According to optB86b-vdW, TaNb2Te6 (C2/m) has a cell volume V of 471.6 Å³, a number of formula units Z of 2 and a volume per atom of 26.20 Å³.